Crystal	Space group	Case	Theory	Remark	Result
trigonal Nb$_{3}$AlCN	#164	-	DFT (PBEsol)	-	DOS within ~0.4 eV of E$_{F}$ 0.422 states/eV per atom; polycrystalline shear modulus in the Voigt-Reuss-Hill approximation 122.2 GPa; Hill-averaged Young's modulus 308.7 GPa; C11 361.0 GPa; C12 152.0 GPa; C13 143.7 GPa
cubic iron arsenide Fe$_{3}$As	#223	-	DFT (PBEsol)	-	DOS within ~0.4 eV of E$_{F}$ 0.675 states/eV per atom; electron spin polarization in an energy window around E$_{F}$ -32.54 %; highest spin moment of any atom 2.317 μ_B
L12 PdCu3	Pm-3m	Bi substituting for Pd, 1 in 8	r2SCAN+SOC	-	DOS within ~0.4 eV of E$_{F}$ 0.289 states/eV per atom
rhombohedral Sb$_{10}$Se$_{3}$	#166	-	vdW-DF-cx	-	DOS within ~0.4 eV of E$_{F}$ 0.153 states/eV per atom
tetragonal niobium nickel silicide NbNi$_{9}$Si$_{2}$	#123	substitutional antimony on the silicon site, 1/8 substitution	optB86b-vdW	-	DOS within ~0.4 eV of E$_{F}$ 0.564 states/eV per atom
rhombohedral yttrium telluride Y$_{8}$Te$_{3}$	#166	at p = 4 GPa	DFT (PBEsol)	-	DOS within ~0.4 eV of E$_{F}$ 1.036 states/eV per atom
hexagonal lanthanum zinc silicide LaZnSi	#187	-	HSEsol	-	DOS within ~0.4 eV of E$_{F}$ 0.527 states/eV per atom
Y3Cu2Al	P4/mmm	-	r2SCAN meta-GGA	-	DOS within ~0.4 eV of E$_{F}$ 0.627 states/eV per atom
orthorhombic Y$_{2}$Ni$_{2}$Ga intermetallic	#71	substitutional iron on the nickel site, 1/12 substitution	DFT (PBEsol)	-	DOS within ~0.4 eV of E$_{F}$ 0.802 states/eV per atom; electron spin polarization in an energy window around E$_{F}$ -3.25 %; highest spin moment of any atom 1.245 μ_B
SnGeSb3O10	C2	-	DFT-LDA	doubtful: the average over energy may be far from the value at the Fermi level itself, and can even change the other way	DOS within ~0.4 eV of E$_{F}$ 0.176 states/eV per atom
Rh5Sn	Cmmm	-	r2SCAN+D3(BJ)-ATM	-	DOS within ~0.4 eV of E$_{F}$ 1.104 states/eV per atom
trigonal Mg$_{3}$Cu$_{3}$S$_{4}$Te$_{2}$	#156	at p = 1 GPa	SCAN	-	DOS within ~0.4 eV of E$_{F}$ 0.558 states/eV per atom
rhombohedral Hf$_{2}$Al$_{2}$Si$_{2}$C$_{5}$	#160	substitutional cadmium on the aluminum site (3-fold site), 1/8 substitution	mBEEF	-	DOS within ~0.4 eV of E$_{F}$ 0.131 states/eV per atom
cubic Ca$_{8}$PN$_{4}$	#216	-	DFT-LDA	doubtful: the average over energy may be far from the value at the Fermi level itself, and can even change the other way	DOS within ~0.4 eV of E$_{F}$ 0.196 states/eV per atom
Ti6VSb2	P-62m	neutral Sb-on-Ti antisite (13-fold site), 27-atom cell	DFT (PBEsol)	-	DOS within ~0.4 eV of E$_{F}$ 1.031 states/eV per atom
trigonal iridium cobalt palladium silicide Ir$_{2}$CoPdSi$_{2}$	#156	biaxial ε$_{∥}$ = -2%, (0001) plane	SOGGA	-	DOS within ~0.4 eV of E$_{F}$ 0.628 states/eV per atom; electron spin polarization in an energy window around E$_{F}$ -26.15 %; highest spin moment of any atom 1.114 μ_B; strain energy 14.32 meV/atom; average of the two in-plane principal stresses (tension taken as positive) -8.828 GPa
triclinic osmium oxide Os$_{9}$O$_{10}$	#2	-	vdW-DF-C09	-	DOS within ~0.4 eV of E$_{F}$ 0.618 states/eV per atom
orthorhombic TiRh$_{6}$Al$_{5}$ intermetallic	#65	neutral rhodium vacancy (next to 7 Al and 1 Ti), 36-atom host supercell	DFT (PBEsol)	-	DOS within ~0.4 eV of E$_{F}$ 0.376 states/eV per atom
hexagonal Ni$_{3}$AuSn$_{2}$ intermetallic	#194	-	mBEEF	doubtful	DOS within ~0.4 eV of E$_{F}$ 0.509 states/eV per atom
rhombohedral PdAu$_{2}$Zn$_{2}$ intermetallic	#166	neutral gold vacancy, 35-atom host supercell	r2SCAN+SOC	-	DOS within ~0.4 eV of E$_{F}$ 0.244 states/eV per atom
tetragonal Ca$_{3}$MgCuAg intermetallic	#139	-	HSE06 hybrid DFT	-	DOS within ~0.4 eV of E$_{F}$ 0.614 states/eV per atom; polycrystalline shear modulus in the Voigt-Reuss-Hill approximation 13.51 GPa; Hill-averaged Young's modulus 35.23 GPa; highest Γ-point phonon frequency of the simulation cell 197.8 cm⁻¹; excess enthalpy over a mechanical mixture of P4/mmm Ca$_{3}$MgAg$_{2}$ and P4/mmm Ca$_{3}$MgCu$_{2}$ 4.958 meV/atom; ν$_{VRH}$ 0.304
monoclinic B$_{4}$NP$_{2}$As	#8	-	GFN1-xTB (tight binding)	-	DOS within ~0.4 eV of E$_{F}$ 0.081 states/eV per atom
monoclinic CrIr$_{3}$ intermetallic	#10	-	HSE06 hybrid DFT	not the ground state	DOS within ~0.4 eV of E$_{F}$ 0.568 states/eV per atom; highest spin moment of any atom 3.076 μ_B
Ti6TeS	C2/m	2 + 2 superlattice	DFT-LDA	-	DOS within ~0.4 eV of E$_{F}$ 0.942 states/eV per atom